PET-OMat-S (machine-learned potential) predicts that Ca2Cu2Si (C2/c) has a volume of the conventional unit cell of 396.1 Å³ and a number of atoms in the cell of 20.

PET-OMAD-S (machine-learned potential) gives Sn5C2Ge3 (I-4m2) a volume of the conventional unit cell (20 atoms) of 455.3 Å³ and a volume per atom of 22.76 Å³.

r2SCAN meta-GGA predicts that Al3CoFe (P4/mmm) has a volume of the conventional unit cell (Z = 2) of 138.3 Å³ and a volume per atom of 13.83 Å³.

B3LYP gives Co3LuB2 (P6/mmm) a volume of the conventional unit cell of 64.92 Å³, a number of formula units Z of 1 and a volume per atom of 10.82 Å³.

r²SCAN+rVV10 gives Cu2MoTi5 (P4mm) a volume of the conventional unit cell (8 atoms) of 122.1 Å³ and a volume per atom of 15.26 Å³.

GGA-PBEsol gives InNi2Y (P63/mmc) a volume of the conventional unit cell (8 atoms) of 136.9 Å³.

GGA-PBEsol gives RuFeNb2Sb2 (P-4m2) a volume of the conventional unit cell of 108.6 Å³ and a number of formula units Z of 1.

PBE+U gives V2CaNa2O7 (I4/mmm) a volume of the conventional unit cell (24 atoms) of 284.6 Å³.

GGA-PBEsol gives PtVHf2 (P4/mmm) a volume of the conventional unit cell of 69.34 Å³ and a number of atoms in the cell of 4.

r2SCAN meta-GGA gives AlYIn2N4 (P1) a volume of the conventional unit cell (Z = 2) of 235.3 Å³.

LAK predicts that manganese(II) selenide (I-4m2) has a volume of the conventional unit cell of 105.0 Å³ and a number of formula units Z of 2.

GFN1-xTB (tight binding) predicts that rock salt indium(III) phosphide (Fm-3m) has a volume of the conventional unit cell of 160.6 Å³ and a number of atoms in the cell of 8.

r²SCAN+U predicts that CoCrO7P (P21) has a volume of the conventional unit cell of 275.8 Å³ and a number of formula units Z of 2.

r²SCAN+rVV10 predicts that Rh2S2IBr (Cm) has a volume of the conventional unit cell of 271.6 Å³ and a number of formula units Z of 2.

GGA-PBEsol predicts that Ni2BaSi (P63/mmc) has a volume of the conventional unit cell of 153.7 Å³ and a number of atoms in the cell of 8.

GGA-PBE predicts that VTiGeSi3 (C2) has a volume of the conventional unit cell of 167.3 Å³ and a number of atoms in the cell of 12.

GGA-PBEsol predicts that InScAl2N4 (Cm) has a volume of the conventional unit cell of 200.8 Å³ and a number of atoms in the cell of 16.

r2SCAN meta-GGA predicts that NaZn(CO3)(OH) (Pc) has a volume of the conventional unit cell (16 atoms) of 167.7 Å³.

rVV10 predicts that NbW2S6 (P-6m2) has a volume of the conventional unit cell (Z = 1) of 176.0 Å³.

GGA-PBEsol gives MnPdCa (Imma) (remark: not the ground state) a volume of the conventional unit cell (Z = 4) of 221.6 Å³ and a volume per atom of 18.46 Å³.

GGA-PBEsol predicts that GaNbZr (P4/nmm) has a volume of the conventional unit cell (Z = 2) of 110.4 Å³ and a volume per atom of 18.40 Å³.

PET-OMAD-S (machine-learned potential) predicts that epsilon-FeSi-type nickel monosilicide has a volume of the conventional unit cell of 89.33 Å³ and a number of atoms in the cell of 8.

MACE-MPA-0 (machine-learned potential) predicts that Ga2Al2PSb3 (Amm2) has a volume of the conventional unit cell of 437.4 Å³ and a number of formula units Z of 2.

MACE-MPA-0 (machine-learned potential) gives AuO (P42/mmc) a volume of the conventional unit cell of 61.28 Å³, a number of formula units Z of 2 and a volume per atom of 15.32 Å³.